Calculated properties

Formula & Space group & Method & Result \\
\hline
Fe$_7$RhH & Cm, monoclinic & r²SCAN & unit cell volume 199.3 Å³; number of atoms in the cell 18 \\
NaNbO$_2$ & P6$_3$/mmc, hexagonal & r2SCAN+rVV10 & unit cell volume (8 atoms) 86.24 Å³; volume per atom 10.78 Å³ \\